Computed values

Within r2SCAN with HSE06 band edges, Li replacing Sr in SrO2H2 [Pnma] (in the growth environment that most promotes this defect) (remark: further charges may be stable) is found to have a formation energy with the Fermi level at midgap of 0.79 eV. Within r2SCAN with HSE06 band edges, Be replacing B in Li2B6O9F2 [Cc] (4a site (0.04, 0.37, 0.6), most favorable growth conditions for the defect) (remark: further charges may be stable) is found to have a formation energy with the Fermi level at midgap of 0.68 eV. N on Se's site in CuHg2AlSe4 [I-4] (in the growth that favours it most) was studied in r2SCAN+rVV10 with HSE06 band edges, where its formation energy with the Fermi level at midgap equals 3.06 eV. La replacing Ca in Ca2SrSe3 [P-3m1] (in the growth environment that most promotes this defect) was studied in r2SCAN+rVV10 with HSE06 band edges, where its formation energy with the Fermi level at midgap equals -0.74 eV. Within r2SCAN with HSE06 band edges, interstitial O in hexagonal TiBaO3 (in the growth environment that most promotes this defect) (remark: further charges may be stable; The perfect crystal gains by a distortion that a defect or a carrier set off in another calculation, so it is probably unstable at 0 K, and these numbers are for the undistorted form) is found to have a formation energy with the Fermi level at midgap of 2.77 eV. Al on Mg's site in Mg3WN4 [Pmn21] (site 4b at 0.25 0.33 0.5, in the growth that favours it most) was studied in r2SCAN with HSE06 band edges (remark: further charges may be stable), where its formation energy with the Fermi level at midgap equals 0.54 eV. Within r2SCAN with HSE06 band edges, a H interstitial defect in half-Heusler CoTiSb (in the growth environment that most promotes this defect) is found to have a formation energy with the Fermi level at midgap of 1.32 eV. A Ga-on-Al antisite defect in luzonite-type Ga0.75Al0.25As (in the growth environment that most promotes this defect) was studied in r2SCAN with HSE06 band edges, where its formation energy with the Fermi level at midgap equals -0.03 eV. Within r2SCAN with HSE06 band edges, Al replacing Ta in B-Ta2O5 (in the growth environment that most promotes this defect) (remark: further charges may be stable) is found to have a formation energy with the Fermi level at midgap of 1.41 eV. Within r2SCAN with HSE06 band edges, F replacing O in SrO3 [Aea2] (Wyckoff site 8b, x = 0.12, y = 0.14, z = 0.62, at equilibrium with the host's decomposition phases) (remark: further charges may be stable; Its formation energy is below zero at every Fermi level, so either the crystal takes up this defect in bulk, or a competing phase that would limit it isn't listed) is found to have a formation energy with the Fermi level at midgap of -0.90 eV. F on S's site in Hg3ZnS4 [P-43m] (in the growth that favours it most) was studied in r2SCAN+rVV10 with HSE06 band edges, where its formation energy with the Fermi level at midgap equals 0.46 eV. Within r2SCAN with HSE06 band edges, a Sb-on-Zn antisite defect in Zn2Li3SbO6 [C2/m] (in the growth environment that most promotes this defect) (remark: further charges may be stable) is found to have a formation energy with the Fermi level at midgap of 0.84 eV. Within r2SCAN with HSE06 band edges, an In-on-Ag antisite defect in AgInS2O8 [C2/m] (in the growth environment that most promotes this defect) (remark: further charges may be stable) is found to have a formation energy with the Fermi level at midgap of 3.20 eV. F replacing Te in Sc2Te3 [Fddd] (crystallographic site 16e at (0.38, 0.12, 0.12), synthesis conditions most favoring the defect) was studied in r2SCAN+rVV10 with HSE06 band edges, where its formation energy with the Fermi level at midgap equals 1.21 eV. Within r2SCAN with HSE06 band edges, F replacing O in PdSO4 [C2/c] (at (0.01, 0.22, 0.09), Wyckoff 8f, defect E_form minimized over allowed chemical potentials) (remark: further charges may be stable) is found to have a formation energy with the Fermi level at midgap of 1.63 eV. Within r2SCAN with HSE06 band edges, a Mg vacancy in MgBi2O4 [C2/m] (in the growth environment that most promotes this defect) is found to have a formation energy with the Fermi level at midgap of 1.12 eV.